Simulation summary

* YLaO₂I₂ (space group #99), temperature: 300: r2SCAN+D4 largest principal value of the lattice thermal conductivity tensor at 300 K from r²SCAN with van der Waals interactions 5.6 W m-1 K-1, smallest eigenvalue of the κL tensor at 300 K (r2SCAN-BTE) 0.48 W m-1 K-1, isotropic average of the lattice thermal conductivity tensor at 300 K without isotopic disorder (phonon Boltzmann equation, r2SCAN meta-GGA) 3.92 W m-1 K-1, mean phonon Γ/ω at 300 K (r2SCAN BTE) 2.1 %, mean free path above which phonons carry half of the heat at 300 K (Boltzmann transport, r²SCAN) 12.4 nm
* LaOI (space group P4/nmm): r2SCAN+D4 largest principal value of the lattice thermal conductivity tensor at 300 K from r²SCAN with van der Waals interactions 8.1 W m-1 K-1, Γ_4ph/Γ_total of heat-carrying phonons at 300 K (r2SCAN, BTE) 10 %